Simulation summary

formula & functional & inverse screening radius [Å⁻¹] \\
\hline
orthorhombic indium(II) sulfide & a fit to the RPA's screening (on r2SCAN's bands) & 1.23 \\